DFT results

crystal  symmetry  theory  net magnetization [μB/atom]
W4ScO12  C2/m, monoclinic  r²SCAN+U  0.00
Ru6Co6CuNi3  Fmm2  r2SCAN  0.99